Co$_8$PrP$_5$ (Pmmn, No. 59); DFT-r2SCAN; unit-cell volume (28 atoms) 340.5 Å³
RbSi$_2$BO$_6$ (P2$_1$2$_1$2$_1$, No. 19); DFT-r2SCAN; unit-cell volume (40 atoms) 511.6 Å³
Ti$_3$SrBa$_2$O$_9$ (Cmmm, No. 65); PW91; unit-cell volume 382.6 Å³; number of atoms in the cell 30; volume per atom 12.75 Å³
Nb$_2$ScYO$_8$ (P1, No. 1); MACE-MPA-0 (machine-learned potential); unit-cell volume (Z = 1) 143.9 Å³